{"formula": "Gd₃PS₃", "sg": "Pm3̄m", "xc": "DFT (r2SCAN)", "conventional cell volume (Z = 1) [Å³]": 176.5, "volume per atom [Å³]": 25.22}
{"formula": "SrTbZn₂Ga₂", "sg": "P3̄m1", "xc": "PET-OMat-S (machine-learned potential)", "conventional cell volume (6 atoms) [Å³]": 137.7, "volume per atom [Å³]": 22.96}
{"formula": "Rb₂PdBr₄Cl₂", "sg": "I4/mmm", "xc": "hybrid DFT (HSE06)", "conventional cell volume [Å³]": 574.7, "number of formula units Z": 2, "volume per atom [Å³]": 31.93}
{"formula": "Li₃FeF₆", "sg": "R3", "xc": "PBE+U", "conventional cell volume (hexagonal axes) [Å³]": 312.9, "number of formula units Z": 3, "volume per atom [Å³]": 10.43}